First-principles data

When trigonal Ba3AlSn2O9 (P-3m1, No. 164) is calculated with r²SCAN, the T_ord (mean field) is 119 K, the ΘCW is 119 K and the magnon bandwidth W is 553 meV.
We ran r²SCAN on hexagonal Ru4Rh3Ni (P-6m2, No. 187) and found that its electronic DOS in a window of about ±0.2 eV centered on the Fermi energy is 1.132 states/eV per atom.